DFT results

r2SCAN+rVV10 predicts that C18H20Cl6N2Si2 (P-1) has a unit cell volume (Z = 1) of 573.6 Å³.
PET-OMat-S (machine-learned potential) gives rubidium nickel fluoride (Pm-3m) a unit cell volume of 70.55 Å³ and a number of formula units Z of 1.
PBE0 predicts that Ba4Ca2Si3O9(CN2)3 (C2/c) has a cell volume of 1808 Å³ and a number of formula units Z of 4.
r2SCAN predicts that Ba2Pb2As2O (I4/mmm) has a unit cell volume of 410.5 Å³, a number of atoms in the cell of 14 and a volume per atom of 29.32 Å³.
r2SCAN gives americium rhenium oxide (Am2ReO5) (I4/m) a unit-cell volume of 445.8 Å³, a number of formula units Z of 4 and a volume per atom of 13.93 Å³.
r2SCAN+rVV10 predicts that KEuHgSb (F-43m) has a unit cell volume of 496.2 Å³ and a number of formula units Z of 4.
r2SCAN gives KNaFeO(PO4) (P21/m) a volume of the conventional unit cell (Z = 2) of 287.1 Å³.
r2SCAN predicts that manganese chromium nitride (MnCrN2) (I-42d) has a cell volume (Z = 4) of 176.5 Å³.
r2SCAN0 predicts that Ag2GaBS4 (I-4) has a unit cell volume of 299.0 Å³ and a number of formula units Z of 2.
PBE predicts that intermetallic CaCrZn6Al3 (P63/mmc) has a volume of the unit cell (22 atoms) of 385.0 Å³.
PET-MAD-S 1.6 (machine-learned potential) predicts that barium yttrium copper selenide (BaYCuSe3) (Cmcm) has a conventional cell volume of 623.5 Å³ and a number of formula units Z of 4.
PBE gives intermetallic NdFeSn4 (I4/mcm) a volume of the conventional unit cell of 598.6 Å³ and a number of atoms in the cell of 24.
r2SCAN predicts that KAg3Cd(CN)6 (C2) has a unit cell volume of 687.8 Å³, a number of formula units Z of 2 and a volume per atom of 20.23 Å³.
PET-OMAD-S (machine-learned potential) predicts that CSn3 (Pm) has a unit cell volume (Z = 3) of 293.2 Å³.
CHGNet 0.3.0 (machine-learned potential) predicts that Ti5Al2C3 MAX phase has a unit cell volume (hexagonal axes, Z = 3) of 395.0 Å³.
r2SCAN gives YOF (Pnma) a volume of the unit cell of 156.5 Å³, a number of atoms in the cell of 12 and a volume per atom of 13.04 Å³.
r2SCAN predicts that ZrGeTe4 (Cmc21) has a cell volume V (24 atoms) of 754.6 Å³.
MACE-MPA-0 (machine-learned potential) predicts that indium lithium sulfide (InLiS) (P4/mmm) has a conventional cell volume (Z = 1) of 67.84 Å³.
r2SCAN predicts that sodium copper vanadium sulfide (NaCu2VS4) (P-42m) has a unit cell volume of 196.8 Å³ and a number of atoms in the cell of 8.
SevenNet-0 (machine-learned potential) predicts that AgInPCl (P-6m2) has a unit-cell volume of 106.1 Å³, a number of atoms in the cell of 4 and a volume per atom of 26.53 Å³.
r2SCAN predicts that potassium copper iron fluoride (KCuFeF6) (P21/c) has a unit cell volume of 496.8 Å³, a number of atoms in the cell of 36 and a volume per atom of 13.80 Å³.
AM05 predicts that intermetallic ScZrRuCo (P4mm) has a unit-cell volume of 63.06 Å³ and a number of formula units Z of 1.
r2SCAN+D3(BJ) predicts that C6H4S4 (P21/c) has a unit-cell volume of 759.0 Å³, a number of atoms in the cell of 56 and a volume per atom of 13.55 Å³.
r2SCAN+rVV10 predicts that calcium palladium telluride (Ca2PdTe) (R-3m) has a volume of the conventional unit cell (hexagonal axes, 12 atoms) of 340.9 Å³.
r2SCAN predicts that NaMoO3F (P21/m) has a cell volume V of 161.4 Å³ and a number of formula units Z of 2.
LDA predicts that Y3Cu2PdIn3 (P-62m) has a cell volume V (Z = 1) of 179.1 Å³.
SG4 predicts that silver silicide (Ag6Si) (C2/m) has a unit cell volume of 228.6 Å³, a number of formula units Z of 2 and a volume per atom of 16.33 Å³.
PBEsol predicts that intermetallic CoRh (Pmma) has a volume of the unit cell (8 atoms) of 96.48 Å³.
PET-OMAD-S (machine-learned potential) gives wurtzite cadmium selenide (P63mc) a cell volume of 112.6 Å³ and a number of formula units Z of 2.
PBEsol predicts that tungsten phosphide (I41md) has a volume of the conventional unit cell (Z = 4) of 114.5 Å³.
PBEsol gives scandium indium oxide (ScInO3) (I4/mcm) a volume of the conventional unit cell (20 atoms) of 254.6 Å³ and a volume per atom of 12.73 Å³.
MACE-MPA-0 (machine-learned potential) gives Hf2CrN3 (C2/c) a conventional cell volume of 258.0 Å³, a number of atoms in the cell of 24 and a volume per atom of 10.75 Å³.